Computed values

r2SCAN with HSE06 band edges predicts that aluminum substituting for silicon (Al$_{Si}$) in Cu$_{2}$BeSiSe$_{4}$ [No. 121] (growth conditions giving the lowest defect formation energy) has an energy of defect formation with the Fermi level at the gap centre of -0.25 eV.